Simulation summary

strontianite (SrCO3) (space group Pnma), F on O's site, site 4c at 0.1 0.25 0.59, in the growth that favours it most by r2SCAN with HSE06 band edges (remark: further charges may be stable) → charge-state +1 formation energy (E_F at the VB maximum) -0.93 eV, charge-state 0 formation energy (E_F at the VB maximum) 2.44 eV, charge-state -1 formation energy (E_F at the VB maximum) 5.82 eV
CdZn3Se4 (space group P-43m, no. 215), point defect Cr_{Zn}, growth conditions giving the lowest defect formation energy by r2SCAN with HSE06 band edges → charge-state +2 formation energy (E_F at the VB maximum) 0.10 eV, charge-state +1 formation energy (E_F at the VB maximum) 0.02 eV, charge-state 0 formation energy (E_F at the VB maximum) 0.74 eV, charge-state -1 formation energy (E_F at the VB maximum) 2.78 eV
Ga(IO3)3 (space group P63, no. 173), point defect Zn_{Ga}, equilibrated with the crystal's decomposition phases by r2SCAN with HSE06 band edges (remark: further charges may be stable) → charge-state +3 formation energy (E_F at the VB maximum) -0.36 eV, charge-state +2 formation energy (E_F at the VB maximum) 0.10 eV, charge-state +1 formation energy (E_F at the VB maximum) 0.80 eV, charge-state 0 formation energy (E_F at the VB maximum) 1.49 eV, charge-state -1 formation energy (E_F at the VB maximum) 2.76 eV
InAl3As4 (space group P-43m, no. 215), point defect V_{As}, growth conditions giving the lowest defect formation energy by r2SCAN with HSE06 band edges → charge-state +3 formation energy (E_F at the VB maximum) 1.68 eV, charge-state +2 formation energy (E_F at the VB maximum) 1.97 eV, charge-state +1 formation energy (E_F at the VB maximum) 1.96 eV, charge-state 0 formation energy (E_F at the VB maximum) 3.15 eV, charge-state -1 formation energy (E_F at the VB maximum) 4.46 eV, charge-state -2 formation energy (E_F at the VB maximum) 6.22 eV
Zn3BeTe4 (space group I-42m, no. 121), point defect Zn_{i}, growth conditions giving the lowest defect formation energy by r2SCAN+rVV10 with HSE06 band edges (remark: further charges may be stable) → charge-state +2 formation energy (E_F at the VB maximum) 0.52 eV, charge-state +1 formation energy (E_F at the VB maximum) 1.63 eV, charge-state 0 formation energy (E_F at the VB maximum) 3.05 eV, charge-state -1 formation energy (E_F at the VB maximum) 5.45 eV, charge-state -2 formation energy (E_F at the VB maximum) 7.71 eV
Sr5Mo2N7 (space group P-1), P on N's site, site 2i at 0.03 0.55 0.82, in the growth that favours it most by r2SCAN with HSE06 band edges → charge-state 0 formation energy (E_F at the VB maximum) 0.64 eV
BaLa2PtO5 (space group P4/mbm), Ba vacancy, in the growth that favours it most by r2SCAN with HSE06 band edges (remark: further charges may be stable) → charge-state -1 formation energy (E_F at the VB maximum) 2.66 eV, charge-state -2 formation energy (E_F at the VB maximum) 3.33 eV
KErO2 (space group R-3m, no. 166), point defect Cl_{O}, growth conditions giving the lowest defect formation energy by r2SCAN with HSE06 band edges (remark: further charges may be stable) → charge-state 0 formation energy (E_F at the VB maximum) 4.54 eV
MgZnSe2 (space group Pna21, no. 33), point defect Al_{Mg}, growth conditions giving the lowest defect formation energy by r2SCAN+rVV10 with HSE06 band edges → charge-state +1 formation energy (E_F at the VB maximum) -1.81 eV, charge-state 0 formation energy (E_F at the VB maximum) 1.27 eV, charge-state -1 formation energy (E_F at the VB maximum) 4.76 eV
ErBi2O4Cl (space group P4/mmm, no. 123), point defect V_{O}, growth conditions giving the lowest defect formation energy by r2SCAN with HSE06 band edges (remark: further charges may be stable) → charge-state +2 formation energy (E_F at the VB maximum) -3.14 eV
rock salt CaO (space group Fm-3m, no. 225), point defect S_{O}, growth conditions giving the lowest defect formation energy by r2SCAN with HSE06 band edges → charge-state 0 formation energy (E_F at the VB maximum) 2.07 eV
natrotantite (Na2Ta4O11), point defect Ta_{i}, growth conditions giving the lowest defect formation energy by r2SCAN with HSE06 band edges (remark: further charges may be stable) → charge-state +5 formation energy (E_F at the VB maximum) -14.91 eV, charge-state +4 formation energy (E_F at the VB maximum) -11.19 eV, charge-state +3 formation energy (E_F at the VB maximum) -7.54 eV, charge-state +2 formation energy (E_F at the VB maximum) -3.44 eV
SrCa2P2 (space group P-3m1, no. 164), point defect V_{Sr}, growth conditions giving the lowest defect formation energy by r2SCAN+rVV10 with HSE06 band edges (remark: further charges may be stable) → charge-state -1 formation energy (E_F at the VB maximum) 3.85 eV, charge-state -2 formation energy (E_F at the VB maximum) 4.44 eV
half-Heusler HfNiSn (space group F-43m), Ge on Sn's site, in the growth that favours it most by r2SCAN with HSE06 band edges → charge-state 0 formation energy (E_F at the VB maximum) 0.22 eV
CuAlGeS4 (space group I-4), Ge vacancy, in the growth that favours it most by r2SCAN with HSE06 band edges (remark: further charges may be stable) → charge-state +2 formation energy (E_F at the VB maximum) 1.53 eV, charge-state +1 formation energy (E_F at the VB maximum) 1.30 eV, charge-state 0 formation energy (E_F at the VB maximum) 1.91 eV, charge-state -1 formation energy (E_F at the VB maximum) 3.92 eV, charge-state -2 formation energy (E_F at the VB maximum) 6.09 eV, charge-state -3 formation energy (E_F at the VB maximum) 8.83 eV
zinc-blende InP (space group F-43m), Sb on P's site, in the growth that favours it most by r2SCAN+rVV10 with HSE06 band edges → charge-state 0 formation energy (E_F at the VB maximum) 0.39 eV
Sr3AlP3 (space group Cmce, no. 64), point defect Al_{i}, growth conditions giving the lowest defect formation energy by r2SCAN+rVV10 with HSE06 band edges → charge-state +3 formation energy (E_F at the VB maximum) -1.28 eV, charge-state +1 formation energy (E_F at the VB maximum) 1.24 eV
Ca3Al2N4 (space group C2/c, no. 15), point defect Al_{Ca}, Wyckoff site 4e at 0, 0.1, 0.25, growth conditions giving the lowest defect formation energy by r2SCAN with HSE06 band edges → charge-state +1 formation energy (E_F at the VB maximum) 0.00 eV, charge-state 0 formation energy (E_F at the VB maximum) 2.87 eV, charge-state -1 formation energy (E_F at the VB maximum) 6.19 eV
Rb2Pt(CN)4 (space group Imma), O on N's site, site 8i at 0.22 0.25 0.97, in equilibrium with the phases into which the crystal would decompose by r2SCAN with HSE06 band edges → charge-state +1 formation energy (E_F at the VB maximum) -0.23 eV, charge-state 0 formation energy (E_F at the VB maximum) 2.24 eV, charge-state -1 formation energy (E_F at the VB maximum) 5.73 eV
BaAgSb (space group P63/mmc, no. 194), point defect V_{Ag}, growth conditions giving the lowest defect formation energy by r2SCAN+rVV10 with HSE06 band edges → charge-state 0 formation energy (E_F at the VB maximum) 0.06 eV, charge-state -1 formation energy (E_F at the VB maximum) 0.07 eV
YAM (Y4Al2O9), point defect Si_{Al}, Wyckoff site 4e at 0.22, 0.18, 0.63, growth conditions giving the lowest defect formation energy by r2SCAN with HSE06 band edges (remark: further charges may be stable) → charge-state +1 formation energy (E_F at the VB maximum) -4.46 eV
Cd2GeSiP4 (space group I-4, no. 82), point defect Si_{Ge}, growth conditions giving the lowest defect formation energy by r2SCAN with HSE06 band edges → charge-state +2 formation energy (E_F at the VB maximum) 0.73 eV, charge-state 0 formation energy (E_F at the VB maximum) 0.01 eV
Ta2Pt3Se8 (space group Pbam, no. 55), point defect Ta_{Pt}, 2a site, fractional coordinates 0, 0, 0, growth limit where the defect forms most readily by r2SCAN with HSE06 band edges → charge-state +3 formation energy (E_F at the VB maximum) -0.05 eV, charge-state +2 formation energy (E_F at the VB maximum) 0.06 eV, charge-state +1 formation energy (E_F at the VB maximum) 0.61 eV, charge-state 0 formation energy (E_F at the VB maximum) 1.74 eV
MgCdTe2 (space group P3m1), F on Te's site, site 1b at 1/3 2/3 0.12, in the growth that favours it most by r2SCAN+rVV10 with HSE06 band edges → charge-state +1 formation energy (E_F at the VB maximum) 0.69 eV, charge-state 0 formation energy (E_F at the VB maximum) 2.56 eV, charge-state -1 formation energy (E_F at the VB maximum) 3.83 eV